Crystal & Space group & Case & Theory & Result \\
\hline
Sr$_{5}$As$_{2}$OSe & Cmc2$_{1}$ & at 600 K & r2SCAN+rVV10 & median MFP of heat-carrying phonons 5.4 nm; median v$_{g}$ of heat-carrying phonons 1.8 km s⁻¹; median lifetime of heat-carrying phonons 2.7 ps \\
Cs$_{2}$GeOSeS & C2/m & - & r2SCAN+rVV10 & hull distance 17 meV atom⁻¹; cohesion energy 3.78 eV per atom; calculated density 4.08 g/cm^3 \\